At the r2SCAN level, AuMg6Li2 (P-3m1) shows a mean Bader basin volume (Li) of 3.9 Å³ and a mean Bader basin volume (Au) of 56.1 Å³.
According to PBEsol, the (11-20) surface of In3AlN3P (P3m1) (5.3 Å film) has a surface ionization energy of 5.14 eV.
According to PBEsol, Co2FeMn2 (I4/mmm) has a phonon-limited resistivity at 300 K along the best direction of 17.60 μΩ cm, a size of the mean spin polarisation of a current that phonons alone scatter of 0.00 % and a largest spin polarisation along any direction of a current that phonons alone scatter of 0.00 %.
At the v2-sregTM level, a Sn-on-Al substitution (Sn(Al)) in Al2ZrSc9 (P4/mmm) (1 in 4) shows a density of states within about 0.4 eV of the Fermi level of 1.347 states/eV per atom.
According to HSE06, CoPtMn2 (I-4m2) (remark: doubtful: it includes the strain energy of another functional's geometry) has a formation energy of -0.32 eV per atom.
At the r2SCAN level, a dilute Au impurity in C49 TiSi2 (Cmcm) (remark: it replaces Si; with a chemical potential of -0.05 eV for the replaced atom) shows a heat of solution from its element of 0.19 eV.
At the r2SCAN level, TlH2AsO4 (I-42d) shows a volume of 13.8 Å³ per atom.
At the HSE06 level, CuAgGa2Se4 (I-4) shows a shear modulus (Hill average) of 24.62 GPa, a Young's modulus (Hill average) of 65.02 GPa, an energy of mixing from CuGaSe2 and AgGaSe2 in the I-42d structure of 9.466 meV/atom, a Poisson's ratio (Hill average) of 0.320, a longitudinal speed of sound in a polycrystal of 4.107 km/s and a transverse speed of sound in a polycrystal of 2.111 km/s.